First-principles data

[PBEsol] AlMn (space group #123) (remark: not the ground state): cell volume V = 24.85 Å³, number of atoms in the cell = 2
[r2SCAN+rVV10] Tl3SbTeSe2 (space group #19): cell volume V = 885.9 Å³, number of atoms in the cell = 28, volume per atom = 31.64 Å³
[HSEsol] Fr2TlLuCl6 (space group Fm-3m): cell volume V = 1403 Å³, number of formula units Z = 4, volume per atom = 35.08 Å³
[r²SCAN] Ba2TaO5 (space group #71): cell volume V (16 atoms) = 323.4 Å³
[PBEsol] YSc4 (space group #139): cell volume V (Z = 2) = 249.8 Å³
[r2SCAN+rVV10] Zr3GeO (space group #63): cell volume V = 333.0 Å³, number of formula units Z = 4
[PET-OMat-S (machine-learned potential)] PtAl7 (space group #166): cell volume V (hexagonal axes, 24 atoms) = 388.6 Å³
[r2SCAN+rVV10] Mn4H7 (space group #194): cell volume V (Z = 2) = 174.7 Å³, volume per atom = 7.940 Å³
[PET-MAD-S 1.6 (machine-learned potential)] KSbTe2 (space group #160): cell volume V (hexagonal axes, Z = 3) = 434.5 Å³
[PBE] Ba2Hf2As3Br3 (space group #187): cell volume V (Z = 1) = 296.4 Å³
[PBEsol] B2 YZn (space group Pm-3m): cell volume V (2 atoms) = 43.53 Å³, volume per atom = 21.76 Å³
[MACE-MPA-0 (machine-learned potential)] FeCo2B (space group #62): cell volume V (Z = 4) = 152.9 Å³, volume per atom = 9.559 Å³